DFT results

crystal, symmetry, method, result
intermetallic Y₅Co₂Ag₂, "P-1, #2", r²SCAN, states at the Fermi level per eV per atom of its element (Y 4d) 0.89; states at the Fermi level per eV per atom of its element (Co 3d) 0.62; states at the Fermi level per eV per atom of its element (Ag 4d) 0.044
Y₂Au₄Ga₃Ge (yttrium gold gallium germanide), "P-4m2, #115", r²SCAN, states at the Fermi level per eV per atom of its element (Y 4d) 0.72; states at the Fermi level per eV per atom of its element (Au 5d) 0.11; states at the Fermi level per eV per atom of its element (Ga 4s) 0.061; states at the Fermi level per eV per atom of its element (Ga 4p) 0.40; states at the Fermi level per eV per atom of its element (Ge 4s) 0.075; states at the Fermi level per eV per atom of its element (Ge 4p) 0.28
Sc₆In₂C (scandium indium carbide), "Fm-3m, #225", r²SCAN, states at the Fermi level per eV per atom of its element (Sc 3d) 0.81; states at the Fermi level per eV per atom of its element (In 5s) 0.004; states at the Fermi level per eV per atom of its element (In 5p) 0.17; states at the Fermi level per eV per atom of its element (C 2p) 0.055
Gd₄B₃C₄, "P2/m, #10", r²SCAN, states at the Fermi level per eV per atom of its element (Gd 5d) 0.21; states at the Fermi level per eV per atom of its element (Gd 4f) 0.019; states at the Fermi level per eV per atom of its element (B 2p) 0.11; states at the Fermi level per eV per atom of its element (C 2p) 0.11